## rhombohedral MgN$_2$ in R-3m, No. 166
vdW-DF3-opt2 results
conventional cell volume (hexagonal axes, Z = 3): 92.88 Å³

## tetragonal Ta$_2$AuZn in P4/mmm, No. 123
rVV10 results
conventional cell volume (Z = 1): 68.95 Å³

## hexagonal TaWN$_2$ in P-6m2, No. 187
DFT (r2SCAN) results
conventional cell volume (Z = 1): 41.88 Å³

## orthorhombic Ca$_3$Mg$_3$Ge$_2$O$_2$ in Fmm2, No. 42
hybrid DFT (HSE06) results
conventional cell volume: 724.9 Å³
number of atoms in the cell: 40

## tetragonal CaCuPtSi$_2$ in I-4m2, No. 119
rVV10 results
conventional cell volume (10 atoms): 173.7 Å³

## rhombohedral PdNi in R-3m, No. 166
hybrid DFT (HSE06) results
conventional cell volume (hexagonal axes, Z = 3): 80.66 Å³

## tetragonal PtSi in P4/nmm, No. 129
DFT (LDA) results
conventional cell volume (Z = 2): 56.53 Å³

## Mn16SnGe in C2/m
DFT-PBEsol results
conventional cell volume: 399.2 Å³
number of formula units Z: 2
volume per atom: 11.09 Å³

## B1 ZnO
DFT-PBEsol results
conventional cell volume (Z = 4): 77.63 Å³

## tetragonal TiPtAl$_5$ in P4/mmm, No. 123
DFT-PBEsol results
conventional cell volume (7 atoms): 113.7 Å³

## Ag2Ni2AsP in P4mm
PET-OMat-S (machine-learned potential) results
conventional cell volume: 92.02 Å³
number of formula units Z: 1

## orthorhombic Pd$_3$Ni$_3$Cd$_2$ in Pmmm, No. 47
MACE-MPA-0 (machine-learned potential) results
conventional cell volume (Z = 1): 118.9 Å³